Cr$_{3}$IrN (space group Pm$\bar{3}$m) / PBEsol+DMFT / electronic specific heat coefficient: 28.705 mJ/(mol K²)
Fe3Ge2 (space group R-3m) / PBEsol+DMFT / electronic specific heat coefficient: 82.30 mJ/(mol K²)
LaMo$_{2}$Si$_{2}$C (space group P4/mmm), +0.8% uniaxial strain along [110] / PBEsol+DMFT / electronic specific heat coefficient: 8.052 mJ/(mol K²)
Ti$_{2}$Co$_{4}$GaAl (space group P4/mmm), P4/mmm order with 33% unlike pairs / PBEsol+DMFT / electronic specific heat coefficient: 19.216 mJ/(mol K²)
Pd$_{2}$NiTe$_{6}$ (space group P$\bar{3}$1m) / PBEsol+DMFT / electronic specific heat coefficient: 9.090 mJ/(mol K²)
Sc$_{2}$HfTiRu$_{2}$Co$_{2}$ (space group P4mm) / PBEsol+DMFT / electronic specific heat coefficient: 9.920 mJ/(mol K²)
TiW$_{5}$Cu$_{2}$ (space group P$\bar{4}$m2) / PBEsol+DMFT / electronic specific heat coefficient: 23.240 mJ/(mol K²)
HfV$_{2}$SnS$_{8}$ (space group P2/m) / PBEsol+DMFT / electronic specific heat coefficient: 60.02 mJ/(mol K²)
CsCl-type FeSi / PBEsol+DMFT / electronic specific heat coefficient: 1.922 mJ/(mol K²); vs measured: FeSi (cubic, P213): Sommerfeld coefficient = 5.1 mJ/(mol K²) (linear term below 0.1 K, from defect-induced carriers)
PtCoGa (space group C2/m) / PBEsol+DMFT / electronic specific heat coefficient: 23.517 mJ/(mol K²)
PtPd$_{2}$Ni$_{6}$ (space group C2/m) / PBEsol+DMFT / electronic specific heat coefficient: 139.77 mJ/(mol K²)
RuB (space group Immm) / PBEsol+DMFT / electronic specific heat coefficient: 1.596 mJ/(mol K²)